DFT results

compound; symmetry; method; result
YNiMn2O6; Immm; r2SCAN; "unit cell volume (40 atoms) 405.6 Å³; volume per atom 10.14 Å³"
double perovskite LiLa2NbO6; -; HSE06; "unit cell volume 257.6 Å³; number of formula units Z 2; volume per atom 12.88 Å³"
ZnSnO3; R-3c; rigid-ion Morse (force field); "unit cell volume (hexagonal axes, 30 atoms) 343.0 Å³; volume per atom 11.43 Å³"
KTaO3; Pm-3m; PBE0; "unit cell volume 63.40 Å³; number of formula units Z 1; volume per atom 12.68 Å³"
CuMg2GaSe4; I-4; r2SCAN; "unit cell volume 384.2 Å³; number of formula units Z 2"
hcp In; -; MACE-MPA-0 (machine-learned potential); "unit cell volume 54.80 Å³; number of atoms in the cell 2; volume per atom 27.40 Å³"
TaGe; Fdd2; r2SCAN; "unit cell volume (16 atoms) 284.8 Å³; volume per atom 17.80 Å³"
SrZrO3; Amm2; PBEsol; "unit cell volume 143.5 Å³; number of atoms in the cell 10"
Ge5S2Te3; Cm; PET-MAD-S 1.6 (machine-learned potential); unit cell volume (20 atoms) 510.2 Å³
ordered Hf0.5Ti0.5Au; P4mm; PBEsol; "unit cell volume (4 atoms) 70.58 Å³; volume per atom 17.64 Å³"
HfGeTiO6; Imm2; PBEsol; unit cell volume (18 atoms) 173.3 Å³
ZrTa2N3; P-3m1; optB88-vdW; "unit cell volume 66.94 Å³; number of atoms in the cell 6"
Al2SSe2; P-3m1; rev-vdW-DF2; "unit cell volume 104.3 Å³; number of formula units Z 1"
Pb2CaMoO6; Fm-3m; r2SCAN; "unit cell volume 570.2 Å³; number of atoms in the cell 40"
hcp Hf; -; PET-OMAD-S (machine-learned potential); unit cell volume (2 atoms) 43.43 Å³
alpha-GdC2; -; rev-vdW-DF2; "unit cell volume 85.98 Å³; number of atoms in the cell 6"